DFT results

DFT-r2SCAN predicts that tetragonal ordered Hf0.5Ti0.5C (P4/mmm) has a volume of the unit cell of 45.61 Å³, a number of atoms in the cell of 4 and a volume per atom of 11.40 Å³.

WC gives tetragonal Mg3GeSe4 (I-42m) a volume of the unit cell of 437.1 Å³ and a number of formula units Z of 2.

DFT-r2SCAN predicts that ζ′-Ag2Ga has a volume of the unit cell (9 atoms) of 150.8 Å³.

DFT-r2SCAN gives orthorhombic ScMg2Pd (Cmcm) a volume of the unit cell of 322.4 Å³, a number of atoms in the cell of 16 and a volume per atom of 20.15 Å³.

PBE+U predicts that Sr2CoAlO5 (Ima2) has a volume of the unit cell (36 atoms) of 479.9 Å³.

Stillinger-Weber (force field) gives wurtzite mercury(II) sulfide a volume of the unit cell of 100.5 Å³ and a number of formula units Z of 2.

DFT-r2SCAN predicts that hexagonal FeRu (P-6m2) has a volume of the unit cell of 25.76 Å³, a number of formula units Z of 1 and a volume per atom of 12.88 Å³.

DFT-PBEsol predicts that tetragonal MnNiGa4 (P4/mmm) has a volume of the unit cell (Z = 1) of 85.97 Å³.

MS-PBEl gives rhombohedral GaAlTe3 (R3c) a volume of the unit cell (hexagonal axes, Z = 6) of 822.0 Å³.

PET-OMAD-S (machine-learned potential) predicts that HfWN2 (P-6m2) has a volume of the unit cell (4 atoms) of 42.41 Å³.

DFT-r2SCAN gives monoclinic Na2Pd5P3 (C2/c) a volume of the unit cell of 680.0 Å³ and a number of atoms in the cell of 40.

DFT-PBEsol gives orthorhombic Mg2NbSb3 (Cmcm) a volume of the unit cell of 566.6 Å³ and a number of formula units Z of 4.

PET-OMat-S (machine-learned potential) gives triclinic Zr3Ti3N (P1) a volume of the unit cell (7 atoms) of 126.0 Å³ and a volume per atom of 18.00 Å³.

r²SCAN+rVV10 predicts that cubic TiIr (Pm-3m) has a volume of the unit cell of 29.70 Å³ and a number of atoms in the cell of 2.

DFT-PBEsol predicts that CaCu5-type GdCu5 has a volume of the unit cell (Z = 1) of 86.68 Å³.

DFT-HSE06 gives Hf2TiSiC4 (P3m1) a volume of the unit cell of 110.3 Å³ and a number of atoms in the cell of 8.

DFT-PBE gives tetragonal TiMo2 (I4/mmm) a volume of the unit cell of 95.12 Å³, a number of formula units Z of 2 and a volume per atom of 15.85 Å³.

B3LYP predicts that orthorhombic osmium diboride (Pmmn) has a volume of the unit cell of 55.92 Å³ and a number of formula units Z of 2.

DFT-PBEsol gives Hg4ZnTe5 (R3m) a volume of the unit cell (hexagonal axes, 30 atoms) of 997.4 Å³.

PW91 gives α-scandium a volume of the unit cell of 48.81 Å³ and a number of atoms in the cell of 2.

PBE0 predicts that orthorhombic silicon(IV) selenide has a volume of the unit cell of 428.6 Å³, a number of formula units Z of 4 and a volume per atom of 35.72 Å³.

MACE-MPA-0 (machine-learned potential) predicts that monoclinic Na2AlGaSi4O12 (C2) has a volume of the unit cell of 427.7 Å³ and a number of atoms in the cell of 40.

DFT-PBEsol predicts that tetragonal Mg3Sc2Rh (P4/mmm) has a volume of the unit cell (6 atoms) of 123.2 Å³.

SevenNet-0 (machine-learned potential) gives orthorhombic RhCoAl (Fmmm) (remark: doubtful: it relaxed to a cell whose proportions differ from the given one's by over 8%) a volume of the unit cell of 360.6 Å³ and a number of atoms in the cell of 24.

DFT-PBEsol predicts that rhombohedral KScSe2 (R3m) has a volume of the unit cell (hexagonal axes, Z = 3) of 304.9 Å³.

DFT-r2SCAN predicts that In3Ga2As2Sb3 (I-4m2) has a volume of the unit cell of 598.8 Å³ and a number of formula units Z of 2.

PET-OMat-S (machine-learned potential) predicts that orthorhombic Fe8Co4NiPd3 (Pmm2) has a volume of the unit cell of 197.5 Å³, a number of formula units Z of 1 and a volume per atom of 12.35 Å³.

r²SCAN+rVV10 gives monoclinic Bi2Hg3S2Cl8 (C2/m) a volume of the unit cell (30 atoms) of 795.0 Å³ and a volume per atom of 26.50 Å³.

r²SCAN+rVV10 gives diopside (calcium magnesium disilicate) (C2/c) a volume of the unit cell of 434.8 Å³ and a number of atoms in the cell of 40.

DFT-r2SCAN predicts that α-diplatinum silicide has a volume of the unit cell (6 atoms) of 92.64 Å³ and a volume per atom of 15.44 Å³.

DFT-r2SCAN predicts that V4Ru8Ga3Si (Pmmm) has a volume of the unit cell (Z = 1) of 211.9 Å³.

Stillinger-Weber (force field) predicts that trigonal CdZn2Se3 (P31m) has a volume of the unit cell of 291.5 Å³ and a number of formula units Z of 2.